DFT results

r2SCAN meta-GGA gives Ta4Mo3 [I4/mmm] an enthalpy of formation of -0.17 eV atom⁻¹.
r2SCAN+rVV10 gives SrCa2BiN [P4/mmm] (at 600 K) a 3rd-order/2nd-order force ratio in percent for thermal displacements with classical statistics of 20, a percentage contribution of four-phonon processes to the scattering of heat-carrying phonons of 18 and a wave-like tunneling share of κL in percent of 9.
DFT (PBEsol) gives HgMgC4N4S4 [I-4] (remark: without LO-TO splitting) a maximum zone-center phonon frequency (no LO-TO splitting) of 2158 cm-1.
r2SCAN+rVV10 predicts that CsBeVSe3 [Cmcm] has an atomic volume of 24.5 A^3/atom.
r2SCAN+rVV10 predicts that Sb2OSe2 [C2/m] has an atomic volume of 23.9 A^3/atom.
r2SCAN shifted to the HSE06 gap gives Rb2CrPu3O12 [C2/m] a calculated E_onset − Eg of 0.12 eV, an absorption threshold for vertical transitions at α = 10 μm⁻¹ of 2.31 eV, an α_dir(589 nm) of 2.9 per μm and an ideal solar cell efficiency for a 0.5 μm thick absorber with direct absorption only of 20.9 %.
r2SCAN meta-GGA gives W2TiSiC4 [P3m1] a K0 of 219 GPa.
HSE06 hybrid DFT gives Rb2SrCd2Te4 [C2/m] a calculated Eg (direct) of 2.18 eV, a calculated band gap with SOC of 1.96 eV and a calculated min. direct gap (incl. SOC) of 1.96 eV.
r2SCAN+rVV10 gives the Sr3As4(101) surface [Fdd2] a surface energy per unit area of 0.70 J/m2.
r2SCAN+SOC predicts that Y2VGa6 [P-3m1] has a magnetocrystalline anisotropy constant of 0.13 MJ/m³ and an E_MCA of 0.13 meV per magnetic atom.
r2SCAN meta-GGA predicts that Mg5RhCu4 [P4/mmm] has an electron occupation of the 4d subshell per rhodium atom of 8.9, a DOS-weighted average of E − EF over occupied Rh 4d states of -2.09 eV, an electron occupation of the 3d subshell per copper atom of 9.9 and a DOS-weighted average of E − EF over occupied Cu 3d states of -3.17 eV.
r2SCAN meta-GGA predicts that HfAuAl [F-43m] has a vib. free energy (50 K) of 31 meV/atom, a vib. free energy (100 K) of 28 meV/atom, a vib. free energy (200 K) of 9 meV/atom, a vib. free energy (298 K) of -21 meV/atom, a vib. free energy (600 K) of -155 meV/atom and a vib. free energy (1000 K) of -392 meV/atom.